First-principles data

crystal  space group  theory  computed band gap [eV]
SrSi7N10  #7  PBE0  6.1
alpha-HfNI  -  r2SCAN+rVV10  2.1
Ba2Sr2Mg4SiGe3  #107  GGA-PBEsol  0.0
CsZn2(BO3)Cl2  #155  HSE06 hybrid DFT  5.6
PbHfSe3  #2  r2SCAN meta-GGA  0.5
Ba2HgF6  #71  r2SCAN meta-GGA  3.7
SnIn4S7  #164  HSE06 hybrid DFT  0.5
CaGa2Si2O8  P-1  HSE06 hybrid DFT  6.0